DFT results

Within r²SCAN+rVV10, Mg₂CdSb₆ (magnesium cadmium antimonide) (No. 98) is found to have an atomic volume of 30.9 Å3/atom.

ordered Hg₀.₅Zn₀.₅Te (No. 122) (T = 300 K) was studied in r²SCAN+rVV10, where its ω at 50% κph accumulation equals 17 cm-1 and its ω at 90% κph accumulation equals 74 cm-1.

2H-CSi was studied in DFT (r2SCAN), where its second-order elastic constant C11 equals 534 GPa, its second-order elastic constant C12 equals 107 GPa, its second-order elastic constant C13 equals 49.4 GPa, its second-order elastic constant C33 equals 575 GPa and its second-order elastic constant C44 equals 165 GPa.

NdCuTe₂ (neodymium copper telluride) (No. 14) was studied in hybrid DFT (HSE06) (remark: 4f levels left out), where its calculated band-gap energy equals 1.13 eV.

Within hybrid DFT (HSE06), Sr2Bi2O7 (C2/m) (on the lattice of Sr2V2O7) is found to have a calculated band-gap energy of 2.50 eV.

CuO₇P₂Zn (No. 2) was studied in DFT (r2SCAN), where its conduction-band effective mass at 8° from [110] equals 10 mₑ and its conduction-band effective mass at 10° from [11̄0] equals 15 mₑ.

CaFeHf₂N₄ (calcium iron hafnium nitride) (No. 63) was studied in DFT (r2SCAN), where its first-neighbor distance r(Fe–N) equals 1.90 Å, its first-neighbor distance r(Hf–N) equals 2.11 Å and its first-neighbor distance r(Ca–N) equals 2.44 Å.

Within DFT (r2SCAN), Ba₂RhIn intermetallic (No. 38) is found to have an average Ba Bader charge of 1.09 e, an average Rh Bader charge of -1.45 e and an average In Bader charge of -0.74 e.

Na₂AuP (sodium gold phosphide) (No. 63) was studied in derived from AMSET without the carriers' screening of phonons (r²SCAN's bands fitted to HSE06's, with spin-orbit coupling), and from the phonons' Boltzmann equation (r²SCAN), where its maximum n-type thermoelectric figure of merit at 600 K (κL scaled from 300 K) equals 0.74.

Within r²SCAN+D3(BJ)-ATM, CaV2O6 (C2/m) (-4.5% biaxial strain in the (001) plane, other dimensions held) is found to have a direction-averaged optical dielectric constant of 3.991 and a directionally averaged long-wavelength refractive index of 1.998.

Within DFT (PBEsol), CrCu₂Pd intermetallic (No. 123) is found to have a c12 of 133.5 GPa, a c13 of 142.0 GPa, a c33 of 198.9 GPa, a c44 of 101.0 GPa, a maximum site-projected spin moment of 3.324 μB and a Hill-averaged Poisson ratio of 0.331.

Within EAM (force field), Pd₅PtAg₂ intermetallic (No. 71) is found to have an arithmetic mean of the Voigt and Reuss shear moduli of 48.73 GPa, a Hill Young's modulus EH of 133.9 GPa, a Γ-point frequency of the computational cell's topmost phonon branch of 223.8 cm-1, an energy relative to the composition-weighted average of Pd₃Ag and Pt₃Ag in their Cmmm forms of 19.56 meV/atom, a Hill-averaged Poisson ratio of 0.374 and an isotropic aggregate VP of 4.316 km s⁻¹.

Hf3VO8 (Immm) was studied in DFT (PBEsol), where its atomic volume equals 11.8 Å3/atom.

Within DD-RSH-CAM, a Sb substitutional on Ge in GeHg₂O₄ (No. 70) is found to have a charge-state transition level (+/0) referenced to the VBM of 3.13 eV and a charge-state transition level (+/0) under the CBM of 0.04 eV.

CaMg₂Hf₉O₃ (calcium magnesium hafnium oxide) (No. 164) was studied in DFT (r2SCAN), where its ΔHf equals -0.88 eV/atom.

WO₂ (tungsten oxide) (No. 225) was studied in DFT (LDA), where its Fermi velocity averaged over the Fermi surface equals 2.145 10⁵ m/s.